Simulation summary

| Crystal | Space group | Case | Method | Remark | Surface energy σ [J m⁻²] |
|---|---|---|---|---|---|
| AlTaN$_2$(10$\bar{1}$1) surface | P6$_3$/mmc, hexagonal | - | r2SCAN | may be polar | 2.7 |
| tetragonal WSi2 | I4/mmm | (110) surface, 11.4 Å film | PBE | - | 2.3 |
| In$_5$PAs$_3$Sb(11$\bar{2}$0) surface | R3m, rhombohedral | 8.7 Å thick film | PET-MAD-S 1.6 (machine-learned potential) | - | 0.5 |
| ScPdZnAl(110) surface | F$\bar{4}$3m, cubic | 9.0 Å thick film | PBE | - | 1.2 |